[MACE-MPA-0 (machine-learned potential)] RhAl3 (space group Pm-3m): volume of the conventional unit cell = 57.46 Å³, number of formula units Z = 1
[PET-OMat-S (machine-learned potential)] AlGaP2O8 (space group C2): volume of the conventional unit cell = 369.6 Å³, number of formula units Z = 2, volume per atom = 15.40 Å³
[PBEsol] LaAlB2O6 (space group R-3): volume of the conventional unit cell (hexagonal axes, Z = 3) = 314.2 Å³, volume per atom = 10.47 Å³
[PET-OMat-S (machine-learned potential)] NiMn2S4 (space group Fd-3m): volume of the conventional unit cell (56 atoms) = 880.7 Å³, volume per atom = 15.73 Å³
[SOGGA] Ti4GaC2As (space group P-6m2): volume of the conventional unit cell = 104.4 Å³, number of formula units Z = 1
[r2SCAN] Ca2ScRuO6 (space group P21/c): volume of the conventional unit cell = 236.6 Å³, number of formula units Z = 2, volume per atom = 11.83 Å³
[r2SCAN] Sr2SnO4 (space group P2_1/c): volume of the conventional unit cell = 462.7 Å³, number of formula units Z = 4
[PET-OMat-S (machine-learned potential)] Mo6PtAl (space group Pm-3): volume of the conventional unit cell = 124.3 Å³, number of atoms in the cell = 8
[GFN1-xTB (tight binding)] Ag2HgCl2Br2 (space group C2) (remark: doubtful: it relaxed to a cell whose proportions differ from the given one's by over 8%): volume of the conventional unit cell (Z = 2) = 452.6 Å³, volume per atom = 32.33 Å³
[r2SCAN+U] NiMnFe2O6 (space group R3): volume of the conventional unit cell (hexagonal axes) = 294.3 Å³, number of formula units Z = 3, volume per atom = 9.810 Å³
[PBEsol] ZnO (space group F-43m): volume of the conventional unit cell = 94.74 Å³, number of atoms in the cell = 8
[PBEsol] Ag3Sb (space group Pmm2): volume of the conventional unit cell = 75.36 Å³, number of formula units Z = 1
[r2SCAN] CsLa8Zn4Ge3AsO9 (space group P2_1/m): volume of the conventional unit cell = 1039 Å³, number of formula units Z = 2, volume per atom = 19.98 Å³
[LDA] HfZrO4 (space group Cmmm): volume of the conventional unit cell = 146.8 Å³, number of atoms in the cell = 12
[r2SCAN] dittmarite-type KNiPO4·H2O: volume of the conventional unit cell (Z = 2) = 214.0 Å³
[optB88-vdW] LaAu2ZnAl (space group F222) (remark: doubtful: it relaxed to a cell whose proportions differ from the given one's by over 8%): volume of the conventional unit cell (Z = 4) = 425.0 Å³, volume per atom = 21.25 Å³
[vdW-DF-cx] Bi4Te3Se3 (space group R3m): volume of the conventional unit cell (hexagonal axes) = 932.4 Å³, number of formula units Z = 3, volume per atom = 31.08 Å³
[r2SCAN] Ba2MnZn2As2O2 (space group I4/mmm): volume of the conventional unit cell = 347.9 Å³, number of formula units Z = 2
[r2SCAN+rVV10] Sc6SnTe5 (space group C2/m): volume of the conventional unit cell (Z = 2) = 606.0 Å³
[MACE-MPA-0 (machine-learned potential)] AgAu2Sn (space group F-43m): volume of the conventional unit cell (16 atoms) = 314.5 Å³
[RPBE] tetragonal BaTiO3 (space group P4mm): volume of the conventional unit cell = 70.16 Å³, number of formula units Z = 1
[PBEsol] YLuZnIn (space group I4/mmm): volume of the conventional unit cell (Z = 4) = 364.7 Å³, volume per atom = 22.80 Å³
[r2SCAN] RbBH4 (space group F-43m): volume of the conventional unit cell = 388.3 Å³, number of formula units Z = 4, volume per atom = 16.18 Å³
[r2SCAN+U] ScVO3 (space group Pnma): volume of the conventional unit cell (20 atoms) = 206.6 Å³, volume per atom = 10.33 Å³